Simulation summary

Task: estimate the MACE-MPA-0 (machine-learned potential) result for ZrRuCoMg (space group F-43m).
Answer: shear modulus (Hill average) 60.02 GPa, Young's modulus (Hill average) 156.4 GPa, elastic constant C11 213.0 GPa, elastic constant C12 91.80 GPa, elastic constant C44 59.64 GPa and Poisson's ratio (Hill average) 0.303

Q: What does r2SCAN give for neutral Ti on the Hf site (Ti_Hf) in HfTi4N4 (space group I4/m, No. 87) (supercell of 36 atoms)?
A: The mean outward shift of the defect site's first shell of neighbours is -0.055 Å and the largest shift of a host atom is 0.055 Å.

Task: estimate the r2SCAN result for La2IrZn5 (space group Cmcm, No. 63).
Answer: states at Fermi level with spin-orbit coupling 0.61 per eV per atom and cohesive energy with spin-orbit coupling 3.11 eV/atom

Q: What does r2SCAN give for Ag12ZnAl6 (space group R-3, No. 148)?
A: The plasma frequency is 5.67 eV, the rms Fermi velocity is 9.27 ×10⁵ m/s, the resistivity times mean free path is 14.8 ×10⁻¹⁶ Ω m², the lowest plasma frequency is 5.38 eV, the highest plasma frequency is 6.21 eV and the resistivity times mean free path along best axis is 12.3 ×10⁻¹⁶ Ω m².

Task: estimate the r2SCAN result for Te8Se (space group C2, No. 5).
Answer: bulk modulus 15 GPa

Task: estimate the r2SCAN result for WPd2Au (space group P4/mmm).
Answer: states at the Fermi level 0.48 per eV per atom

Q: What does HSE06 + SOC give for negative charge carriers (e⁻) in ordered Hg0.5Cd0.5Te (space group Pmn21, No. 31)?
A: The Seebeck coefficient at 900 K (doping 1e+18 per cm³) is -235 μV/K and the Seebeck coefficient at 900 K (doping 1e+19 per cm³) is -122 μV/K.

Q: What does HSE06+BSE give for LiNbO3-type zinc metatitanate (space group R3c, No. 161) (+3% (0001) biaxial strain)?
A: The binding energy of the lowest direct exciton is 0.535 eV, the energy of the lowest bright exciton is 4.133 eV and the refractive index at 589 nm with excitons is 2.466.

Q: What does r2SCAN with HSE06 band edges give for a vacant Rh site (Va_Rh) in La2YRhO6 (space group P21/c, No. 14) (remark: further charges may be stable)?
A: The transition level above valence band (-2/-3) is 0.87 eV and the transition level below conduction band (-2/-3) is 2.76 eV.

Task: estimate the r2SCAN result for La8Cu3O16 (space group P1).
Answer: formation energy -2.9 eV per atom

Q: What does r2SCAN + SOC give for holes in LiTcO4·3H2O (space group P63mc) (remark: The holes are so heavy that they may hop rather than move in bands, which the calculation assumes)?
A: The Seebeck coefficient at 300 K (doping 1e+18 per cm³) is 766 μV/K, the Seebeck coefficient at 300 K (doping 1e+19 per cm³) is 568 μV/K, the Seebeck coefficient at 300 K (doping 1e+20 per cm³) is 371 μV/K and the Seebeck coefficient at 300 K (doping 1e+21 per cm³) is 189 μV/K.

Task: estimate the r2SCAN result for ZrMnNi (space group Imma).
Answer: unscreened plasma energy of free electrons 3.46 eV, least unscreened plasma energy over polarisations 3.33 eV, lowest plasmon 16.00 eV, plasmonic quality −ε1/ε2 at 633 nm 0.00, sunlight absorbed by an opaque piece 40 % and daylight through a 10 nm film 19 %

Task: estimate the PBEsol result for TaMo8 (space group I4/mmm) (at 3 GPa).
Answer: lowest optical phonon at the zone centre (negative if imaginary) 129.5 cm⁻¹

Q: What does r2SCAN give for MgGa2TeS6 (space group C2/c, No. 15)?
A: The nearest neighbours (Ga–S) is 2.25 Å, the nearest neighbours (Te–S) is 2.49 Å and the nearest neighbours (Mg–S) is 2.51 Å.

Q: What does r2SCAN + SOC give for negative charge carriers (e⁻) in Ca3ZnO4 (space group P4/mmm, No. 123)?
A: The Seebeck coefficient at 600 K (doping 1e+18 per cm³) is -471 μV/K, the Seebeck coefficient at 600 K (doping 1e+19 per cm³) is -277 μV/K and the Seebeck coefficient at 600 K (doping 1e+20 per cm³) is -110 μV/K.

Q: What does r2SCAN give for LaSnF7 (space group P21/c, No. 14)?
A: The bulk modulus is 39 GPa.

Q: What does r2SCAN+rVV10 give for NaSrInBr6 (space group P-31c, No. 163)?
A: The quadrupole coupling size (Sr) is 17.8 MHz, the highest NQR line (Sr) is 2.96 MHz, the field gradient Vzz (In) is -0.28 ×10²¹ V/m², the field gradient's asymmetry (In) is 0.00, the quadrupole coupling size (In) is 5.19 MHz and the highest NQR line (In) is 0.865 MHz.

Task: estimate the HSE06 result for Sr2CoUO6 (space group P21/c, No. 14).
Answer: sizes of the largest moments within atomic spheres (Co) 2.63 μB

Task: estimate the r2SCAN result for Sc3Rh4Zn (0001) (space group R-3m, No. 166) (outermost layer a half layer of Zn, subsurface Rh).
Answer: outer atoms move out from slab middle (Zn) -0.20 Å

Q: What does r2SCAN give for Co2TiIn (space group Fm-3m) (remark: metallic, and in good metals electrons carry most of the heat)?
A: The bulk over shear modulus is 1.65, the longitudinal sound speed is 5.70 km/s, the transverse sound speed is 3.30 km/s, the mean sound speed is 3.66 km/s, the Debye temperature is 452 K and the minimum lattice thermal conductivity is 1.2 W/(m K).

Task: estimate the r2SCAN result for Si2GeSn (space group R-3m).
Answer: formation energy 0.1 eV per atom

Task: estimate the r2SCAN result for Tl2BaO2 (space group R-3m, No. 166).
Answer: density 8.32 g/cm³, energy above competing phases 17 meV/atom and cohesive energy 3.89 eV/atom

Q: What does HSE06 give for C18H36B20Cu2 (space group P-1, No. 2)?
A: The computed least direct gap is 4.40 eV and the computed band gap with spin-orbit coupling is 4.32 eV.

Task: estimate the r2SCAN result for wurtzite-derived beryllium silicon nitride.
Answer: shear modulus 188 GPa, Young's modulus 446 GPa, Poisson ratio 0.19, density 3.24 g/cm³, hydrostatic bulk modulus 236 GPa and universal anisotropy index 0.09
Measurements on it find a density of 3.24 g/cm³ (298 K, X-ray).

Task: estimate the r2SCAN result for Rb5F6 (space group C2/m, No. 12).
Answer: magnetisation 0.043 T and spin polarisation at Fermi level -100 %

Task: estimate the DD-RSH-CAM result for C16H16N2S4 (space group P-1, No. 2) (pressure: 4 GPa).
Answer: computed smallest direct gap 3.646 eV

Task: estimate the GW (G0W0 from r2SCAN) result for MgBeO2 (space group Pna21, No. 33).
Answer: computed band gap 8.1 eV

Q: What does r2SCAN give for MnAl2Se3S (space group P1, No. 1)?
A: The energy above hull is 3 meV/atom, the cohesive energy is 4.06 eV/atom and the density is 3.69 g/cm³.

Task: estimate the r2SCAN+rVV10 result for Cu2HgSnSe4 (space group Pmn21).
Answer: field gradient Vzz (Cu) -0.99 ×10²¹ V/m², field gradient's asymmetry (Cu) 0.86, quadrupole coupling size (Cu) 5.24 MHz, highest NQR line (Cu) 2.93 MHz, field gradient Vzz (Sn) 1.22 ×10²¹ V/m² and field gradient's asymmetry (Sn) 0.65

Q: What does EAM (force field) give for Ti2Co3Mg2 (space group R3m, No. 160) (remark: doubtful: it relaxed to a cell whose proportions differ from the given one's by over 8%)?
A: The volume is 16 Å³ per atom.

Q: What does MS-B86bl give for NbZn2Tl (space group P4/mmm, No. 123)?
A: The volume is 17 Å³ per atom.

Task: estimate the TASK result for TeSe3O (space group P1) (+1.5% biaxial strain in the (001) plane).
Answer: electron effective mass 1.10 electron masses